First-principles data

1. NpSrCs<sub>2</sub>O<sub>6</sub> (Fm-3m): r²SCAN magnetisation 0.063 T, spin polarisation at Fermi level -100 %
2. LiAm2Br6 (C2/m): r²SCAN+rVV10 magnetisation 0.53 T, spin polarisation at Fermi level 100 %
3. AmCs<sub>4</sub>F<sub>10</sub> (C2/m): r²SCAN magnetisation 0.10 T
4. FeZr<sub>6</sub>Si<sub>2</sub> (P-62m): r²SCAN magnetisation 0.16 T, spin polarisation at Fermi level -5 %
5. Na3PuO4(OH)2 (Fdd2): r²SCAN magnetisation 0.078 T
6. AlFe<sub>3</sub>Mn (P2<sub>1</sub>/c): r²SCAN magnetisation 2.01 T, spin polarisation at Fermi level -29 %
7. KPu2F8 (C2/m): r²SCAN+U magnetisation 0.63 T, spin polarisation at Fermi level 100 %
8. cerium tritelluride (Cmcm): r²SCAN+rVV10 magnetisation 0.075 T